First-principles data

[HSE06 hybrid DFT] InYO2 in P63/mmc (remark: without LO-TO splitting): highest zone-center phonon frequency = 569 cm-1
[r2SCAN meta-GGA] Ge2Si in P-42m: density = 4.40 g/cm³, energy above competing phases = 10 meV/atom, cohesive energy = 4.13 eV/atom
[r²SCAN+SOC] CaMg2Y3Te3Se3 in Cm (remark: doubtful: it includes the strain energy of another functional's geometry): energy of mixing from CaYTeSe and MgYTeSe in the R3m structure = 6.168 meV/atom
[r²SCAN+rVV10] Sr3Al2As4 in C2/c: theoretical band gap = 1.5 eV
[r2SCAN meta-GGA] PtAu2Zn in I-4m2, neutral platinum antisite on the gold site (PtAu) (site 2 of 2), 32 atoms per supercell: density of states within about 0.4 eV of the Fermi level = 0.267 states/eV per atom
[r2SCAN meta-GGA] Ca2Cu5Ga4 in Fmmm: resistivity times mean free path along worst axis = 18.5 ×10⁻¹⁶ Ω m²
[r²SCAN shifted to the HSE06 gap] Ca6NbO8 in Fm-3m: refractive index at long wavelengths = 1.89, electronic permittivity = 3.58, refractive index at 589 nm = 1.99, onset of direct absorption at 1 per μm = 2.18 eV, theoretical onset above band gap = 0.88 eV, onset of direct absorption at 10 per μm = 5.90 eV
[r²SCAN+rVV10] NbOBr3 in P-421m: rms displacement at 298 K (Nb, c) = 0.075 Å, rms displacement at 298 K (Nb, perpendicular to c) = 0.127 Å, rms displacement at 298 K (O, c) = 0.079 Å, rms displacement at 298 K (O, perpendicular to c) = 0.146 Å, rms displacement at 298 K (Br, c) = 0.143 Å, rms displacement at 298 K (Br, perpendicular to c) = 0.142 Å
[r2SCAN meta-GGA] rock-salt SnP in Fm-3m, (111) surface: surface energy = 0.3 J/m2
[SOGGA] PdIn in Pm-3m, +2.25% uniaxial strain along [111], other dimensions held (remark: without LO-TO splitting): highest zone-center phonon frequency = 149 cm-1
[r²SCAN+rVV10] RbHgI in P4/nmm: hole mass (in the ab plane) = 0.44 m_e
[r²SCAN+D3(BJ)] YPdBC (100) in P4/nmm, 7.4 Å thick (remark: doubtful): work function = 3.4 eV
[BEEF-vdW] Cs3Nb2AsSe11 in Cc: lattice constant a = 15.757 Å, lattice constant b = 14.415 Å, lattice constant c = 10.549 Å, cell angle β = 96.76 degrees
[r²SCAN+rVV10] Pnma Cr3C2(001) on F-43m CuI(110) (remark: this method failed a lab check: work of separation): work of separation = 1.61 J/m²
[r²SCAN+rVV10] Cs3Ca2SnCl9 in P-3m1: mean electron effective mass = 0.95 m_e
[r2SCAN meta-GGA] Cs2PtF6 in P-3m1: mean phonon frequency (Cs) = 64 cm-1, mean phonon frequency (Pt) = 184 cm-1, mean phonon frequency (F) = 301 cm-1
[r2SCAN meta-GGA] La4FeRu3As4O4 in P-4m2: states at the Fermi level = 0.15 per eV per atom
[r²SCAN+rVV10 with HSE06 band edges] W7MoSe16 in P-6m2, tungsten antisite on the molybdenum site (WMo), growth conditions most conducive to defect formation: formation energy with Fermi level at valence band top (charge 0) = 0.02 eV
[HSE06 + spin-orbit coupling] Mg3HgSe4 in P-43m, holes: Seebeck coefficient at 300 K (doping 1e+18 per cm³) = 572 μV/K, Seebeck coefficient at 300 K (doping 1e+19 per cm³) = 375 μV/K, Seebeck coefficient at 300 K (doping 1e+20 per cm³) = 189 μV/K, Seebeck coefficient at 300 K (doping 1e+21 per cm³) = 68 μV/K
[r2SCAN meta-GGA] Ta4FeRh in P4/mcc: sizes of spin moments (with spin-orbit coupling, Fe) = 1.38 μB, net spin moment (with spin-orbit coupling) = 0.83 μB per formula unit
[r2SCAN meta-GGA] BaRh2Si2 in Fddd: reflectance (450 nm) = 35 %, reflectance (550 nm) = 37 %, reflectance (633 nm) = 43 %, reflectance (650 nm) = 45 %
[r²SCAN + spin-orbit coupling] Ti2MnFeIr2Al2 in P-4m2: magnetic anisotropy constant = -7.34 MJ/m³, magnetic anisotropy energy = -2.6 meV per magnetic atom, spin magnetisation = 0.22 T
[HSE06 + spin-orbit coupling] cubic Ag2O: undoped carriers of each sign (600 K) = 2.7e+15 per cm³, undoped carriers of each sign (900 K) = 1.4e+17 per cm³
[r²SCAN+rVV10 shifted to the HSE06 gap] LiDyTe2 in P-3m1 (remark: 4f levels left out): theoretical onset above band gap = 0.88 eV, onset of direct absorption at 10 per μm = 2.52 eV, direct absorption at 589 nm = 0.00 per μm, efficiency of an ideal solar cell 0.5 μm thick by direct absorption = 8.4 %
[PET-OMat-S (machine-learned potential)] MnBSn in P21/m: shear modulus (Hill average) = 52.36 GPa, Young's modulus (Hill average) = 125.6 GPa, Poisson's ratio (Hill average) = 0.199, longitudinal speed of sound in a polycrystal = 4.309 km/s, transverse speed of sound in a polycrystal = 2.642 km/s, elastic Debye temperature = 363.6 K
[r2SCAN meta-GGA] Li3Sc3SiS8 in R-3m: theoretical band gap = 1.0 eV
[r2SCAN meta-GGA] ScPdZnAl in F-43m: wavelength (dip in reflectance) = 430 nm, reflectance (dip in reflectance) = 31 %
[MS-PBEl] FeNb2Ga2 in P4/mbm: net magnetic moment = 0.4 μB/atom
[DFT (PBEsol)] SrYAu2Ga2 in P-3m1: phonon-limited resistivity at 300 K = 27 μΩ cm
[r2SCAN meta-GGA] HgSe2S4 in C2: volume = 27 Å³/atom
[r2SCAN meta-GGA] LiAgGeF6 in P-31c: electron mass (in the ab plane) = 0.61 m_e, electron mass (along c) = 0.55 m_e
[TASK] AsSeI in P21/m: mean electron effective mass = 0.29 m_e